First-principles data

Crystal & Space group & System & Method & Isomer shift (IS) at the Ru site relative to Ru metal [mm/s] & Signed quadrupole coupling constant (QCC) of Ru [mm/s] & Electric field gradient Vzz at Ru [×10²¹ V/m²] & Ru quadrupolar asymmetry parameter ηQ \\
\hline
RhRuNbGe & I-4m2, no. 119 & 99Ru Mössbauer effect & r2SCAN & -0.40 & -0.08 & -1.01 & 0.00 \\
Ru4NdSb12 & Im-3, no. 204 & 99Ru Mössbauer effect & r2SCAN & -0.50 & 0.45 & 5.86 & 0.00 \\
RuSc3Y3Te2 & P-62m, no. 189 & 99Ru Mössbauer effect & r2SCAN & 0.24 & 0.65 & 8.36 & 0.00 \\